- Au6Al2Sn [C2/m, #12]: DFT-r2SCAN DOS at EF with SOC 0.30 per eV per atom
- LiAgGa2O4 [P-3m1, #164], (01-12) surface: DFT-r2SCAN surface energy σ 0.86 J/m2